First-principles data

When Ba3Gd2O7 in I4/mmm, #139 is calculated with r²SCAN, the T_MFA is 386 K, the asymptotic Curie temperature is 386 K and the magnon band width is 58 meV. When Ti5TaFe4 in P4/mmm, #123 is calculated with r²SCAN, the shear elastic modulus is 96.7 GPa, the Young modulus is 248 GPa, the Poisson coefficient is 0.28, the ρ_calc is 7.83 g/cm3, the K is 191 GPa and the elastic anisotropy index Aᵁ is 0.34. We ran HSE06 + spin-orbit coupling on electrons as charge carriers in Li2ZnSn in Fm-3m, #225 and found that its thermopower S with 1e+18 carriers/cm³ at 600 K is 3 μV K⁻¹, its thermopower S with 1e+19 carriers/cm³ at 600 K is 3 μV K⁻¹, its thermopower S with 1e+20 carriers/cm³ at 600 K is 3 μV K⁻¹ and its thermopower S with 1e+21 carriers/cm³ at 600 K is 3 μV K⁻¹. When C4H8O2 in P-1, #2 is calculated with r2SCAN + spin-orbit coupling, the spin splitting of the valence band is 0.00 meV, the linear-in-k valence-band spin-splitting parameter is 0.00 eV Å, the spin splitting Δ_CB is 0.00 meV and the linear spin-splitting coefficient of the conduction band is 0.00 eV Å. We ran r²SCAN on YIrGe2 in Immm, #71 and found that its pressure coefficient of the highest-frequency mode is 3.5 cm-1/GPa, its −∂ln ν/∂ln V for the topmost phonon mode is 1.74, its minimum mode Grüneisen parameter γ_min (ω ≥ 50 cm-1) is 0.2 and its bulk modulus (K) is 133 GPa. When the neutral F interstitial in ordered Li2MgSi0.5Ge0.5 in Cmm2, #35 (32-atom cell, from the pure elements) is calculated with r²SCAN, the defect formation energy is -3.81 eV. When BaAgBiSe3 in P21/m, #11 is calculated with r2SCAN+rVV10 and r2SCAN, the electron Fröhlich coupling constant is 1.48, the e⁻ polaron binding energy is 29 meV, the hole–LO-phonon Fröhlich coupling α_h is 3.05, the stabilisation energy of the hole polaron is 62 meV and the mean longitudinal optical phonon energy is 19 meV. We ran HSE06+D3 on C10H8FNO2S in P-1, #2 (remark: doubtful) and found that its electron effective mass is 4.48 m₀. We ran r2SCAN+U on GaVO3 in Cmcm and found that its magnitude of the V quadrupole coupling constant is 5.73 MHz and its highest-frequency V NQR line is 1.13 MHz. When Li2BaNb2O7 in C2/m, #12 is calculated with r²SCAN, the electron effective mass along a is 0.38 m₀ and the electron m* (∥ b) is 0.43 m₀. We ran GGA-PBEsol on Al4N3Sb in Pmm2, #25 (on the lattice of Al4N3As) and found that its mean density of states in a window of roughly ±0.2 eV centred on E_F is 0.122 states/eV per atom. We ran r2SCAN+rVV10 on ScAs (100)/CaGa4O7 (110) and found that its shortest distance across the interface is 1.99 Å and its interface dipole Δ is 0.54 eV. When amorphous Sn0.8Al0.2O1.9 on 4H-SiC is calculated with r²SCAN (remark: a learned potential made the glass), the insulator density is 5.718 g/cm3 and the ε_∞ of the gate dielectric is 3.851. When C3H3NOS2 in P21/c, #14 is calculated with r2SCAN+rVV10, the O-site V_zz is -13.8 ×10²¹ V/m², the asymmetry parameter of the electric field gradient at O is 0.26, the magnitude of the O quadrupole coupling constant is 8.54 MHz, the highest-frequency O NQR line is 2.53 MHz, the N-site V_zz is -5.14 ×10²¹ V/m² and the asymmetry parameter of the electric field gradient at N is 0.52. We ran r²SCAN on Ca2YNi4Ga2 in C2/m, #12 and found that its 4p orbital population per Ga atom (occupied states) is 2.8 and its centroid of the occupied Ga 4p PDOS (E_F = 0) is -2.78 eV. We ran r²SCAN on PdAu2Ge4 in P2/m, #10 and found that its real permittivity ε′ at 633 nm is -9.6 and its imaginary part of the relative permittivity at 633 nm is 26. We ran r²SCAN on BaCr2SnS5 in P-1, #2 and found that its E_f is -1.23 eV atom⁻¹. We ran B1WC on Ga2Al3NP4 in R3m, #160 and found that its calculated direct band gap is 1.174 eV. We ran r²SCAN on a RbUAuTe3(110) slab in Cmcm, #63 (8.3 Å film) and found that its surface ionisation energy is 4.58 eV. When NaGeH3 in R3m, #160 is calculated with GGA-PBEsol, the ρ_calc is 2.180 g/cm3, the mean nearest-neighbour distance is 1.794 Å, the a-axis length is 6.653 Å, the c-axis lattice parameter is 5.879 Å and the mean distance d_avg of the 12 nearest atoms from the Na site is 3.011 Å. We ran r2SCAN+U on a learned potential's paths on Mg migration by the vacancy mechanism in Mg3Ti9O20 in P1 (charge: 2, path: the easiest that leads in all three directions) and found that its 3D migration barrier is 3.99 eV. We ran r²SCAN on ZnGa4Bi in C2/m and found that its NN Ga–Ga separation is 2.50 Å, its Zn–Ga nearest-neighbor distance is 2.55 Å and its Ga–Bi nearest-neighbor distance is 2.76 Å. We ran r2SCAN+rVV10 on KTlPb2Cl6 in R3, #146 and found that its bulk modulus is 18 GPa. We ran r2SCAN shifted to the HSE06 gap on MgZrNi2Sb2 in I-42d, #122 and found that its n(0) is 4.30, its ε_inf is 18.5, its n at 589 nm is 4.35, its optical birefringence (λ → ∞) is 0.062, its birefringence (λ = 589 nm) is 0.574 and its energy at which direct absorption first reaches 1 per micrometre is 1.10 eV.